| Crystal | Symmetry | System | Functional | Remark | Result |
|---|---|---|---|---|---|
| KPrS2 (10-14) on top of Ca4P2O (110) | - | - | r2SCAN+rVV10 with HSE06 band edges | 4f levels left out | valence offset (film less substrate) -1.98 eV; conduction offset (film less substrate) -0.94 eV |
| Dy3Ni6Ga2 | Im-3m | - | DFT (r2SCAN) | - | plasma frequency 2.16 eV; rms Fermi velocity 2.02 ×10⁵ m/s; resistivity times mean free path 24.2 ×10⁻¹⁶ Ω m² |
| Cl6HgInU | P-31c | - | r2SCAN+rVV10 | - | mean Bader charge (Hg) 0.12 e; mean Bader charge (In) 0.87 e; mean Bader charge (U) 2.47 e; mean Bader charge (Cl) -0.58 e |
| strontium hydride iodide | P4/nmm | - | hybrid DFT (HSE06) | - | electronic permittivity 4.02; refractive index 2.01; birefringence 0.003; reflectance below the gap 0.112; electronic polarisability 9.30 Å³ per formula unit |
| AlBFePd6(100) slab | P4 | - | DFT (r2SCAN) | - | surface energy 1.70 J/m2 |
| CuO6Sn2Zn | R3 | - | DFT (r2SCAN) | doubtful: the cell's symmetry or starting geometry may have kept it from a lower structure | density of states within about 0.2 eV of the Fermi level 0.423 states/eV per atom; spin polarisation near the Fermi level -100 % |
| CuO3V | Im-3 | - | DFT (r2SCAN) | - | tensile strain at the peak stress 16 %; ideal tensile strength along a cube axis 28.8 GPa |
| C7H18Br2N4OPdS | P-1 | - | r2SCAN+rVV10 | - | distance to the next valence band 0.00 eV |
| Zr6CP2 | C2/m | - | DFT (r2SCAN) | - | volume 18.2 Å³/atom |
| antiperovskite La3InN | Pm-3m | - | r2SCAN+SOC | - | density of states within about 0.4 eV of the Fermi level 0.491 states/eV per atom |
| Ba2BiMgS5 | Cmc2_1 | - | r2SCAN+rVV10 | - | elastic constant (C44) 18.8 GPa; elastic constant (C55) 27.6 GPa; elastic constant (C66) 25.1 GPa |
| O14Rb2Te2U3 | P-1 | conduction electrons | HSE06 + spin-orbit coupling | The electrons are so heavy that they may hop rather than move in bands, which the calculation assumes | Seebeck coefficient at 600 K (doping 1e+18 per cm³) -777 μV/K; Seebeck coefficient at 600 K (doping 1e+19 per cm³) -578 μV/K; Seebeck coefficient at 600 K (doping 1e+20 per cm³) -380 μV/K; Seebeck coefficient at 600 K (doping 1e+21 per cm³) -177 μV/K |
| Au2F8Mg | P2_1/c | point defect F(i) | r2SCAN with HSE06 band edges | - | zero phonon line (hole capture at charge -1) 2.48 eV; relaxation energy (hole capture at charge -1) 0.78 eV; emission peak if radiative (hole capture at charge -1) 1.69 eV; emission width at 300 K (hole capture at charge -1) 0.50 eV |
| AlGa5In | P4/mmm | - | DFT (r2SCAN) | - | interband ε2 (0.5 eV) 102; interband ε2 (0.75 eV) 129; interband ε2 (1 eV) 116; interband ε2 (1.25 eV) 84; interband ε2 (1.5 eV) 52; interband ε2 (2 eV) 24 |
| BeCd2S2Se | Imm2 | - | vdW-DF2 | - | hole mass (harmonic mean over directions) 0.298 m_e; shear modulus (Hill average) 21.21 GPa; Young's modulus (Hill average) 56.14 GPa; Poisson's ratio (Hill average) 0.323; longitudinal speed of sound in a polycrystal 4.352 km/s |
| BrCl4Nb | P-1 | - | r2SCAN+rVV10 | - | volume 27.0 Å³/atom |
| HfN2Ti3 | P4mm | +0.75% uniaxial deformation along [001] | DFT (r2SCAN) | - | lattice constant a 3.119 Å; lattice constant c 8.060 Å; density 7.413 g/cm³; mean distance to the nearest neighbour 2.101 Å; shortest distance from Ti to its first shell of neighbours 2.020 Å; longest distance from Ti to its first shell of neighbours 2.208 Å |
| Mg5Sb4Sr | P-3m1 | - | DFT (r2SCAN) | - | net moment 0.00 μB/atom |
| AlCu10Ga5In4S20 | I-4 | - | DFT (r2SCAN) | - | bulk modulus 80 GPa |
| skutterudite As12Os4Th | - | - | DFT (r2SCAN) | - | rms displacement along one axis at 0 K (Th) 0.038 Å; rms displacement along one axis at 0 K (Os) 0.025 Å; rms displacement along one axis at 0 K (As) 0.035 Å |
| CoSn3Sr | I4mm | - | DFT (r2SCAN) | - | bulk modulus 68 GPa |
| N6Nb5Ti | P-62m | - | DFT-PBEsol | - | phonon-limited resistivity at 300 K 24.5 μΩ cm |
| Mg8Sb | I4/mmm | - | DFT (r2SCAN) | - | mean Bader basin volume (Mg) 19.0 Å³; mean Bader basin volume (Sb) 52.6 Å³ |
| Pt2NiIn | P4/mmm | - | r2SCAN + spin-orbit coupling | - | orbital moments (spins along c, Ni) 0.017 μB; orbital moments (spins along a, Pt) 0.031 μB |
| AuPSr2 | P2_1/m | - | r2SCAN+rVV10 shifted to the HSE06 gap | - | calculated onset above band gap 0.20 eV; onset of direct absorption at 10 per μm 1.69 eV; direct absorption at 589 nm 27 per μm; efficiency of an ideal solar cell 0.5 μm thick by direct absorption 28.2 % |
| Al3Ga5O16Zn4(10-17) slab | R-3m | - | DFT (r2SCAN) | may be polar | surface energy 1.65 J/m2 |
| LaMnO6SrTa | Pc | - | r2SCAN+U | - | net moment 0.00 μB/atom |
| CaPtZn2 | Cmcm | - | DFT (r2SCAN) | - | mean Bader basin volume (Ca) 13.6 Å³; mean Bader basin volume (Pt) 26.4 Å³; mean Bader basin volume (Zn) 17.7 Å³ |
| BaIn2PdPt | P4/nmm | - | DFT (r2SCAN) | - | permittivity at 633 nm (ε1) -8.8; permittivity at 633 nm (ε2) 13 |
| Zr2MoC3 | P63/mmc | - | DFT (r2SCAN) | - | density 7.28 g/cm³; energy above competing phases 1 meV/atom; cohesive energy 7.36 eV/atom; states at Fermi level 0.02 per eV per atom |
| LiMn2O8P2 | P2_1 | - | hybrid DFT (HSE06) | - | calculated least direct gap 1.17 eV |
| Pb4SSe2Te | P4/mmm | (110) surface, 15.4 Å film | hybrid DFT (HSE06) | doubtful | surface energy 0.08 J/m2 |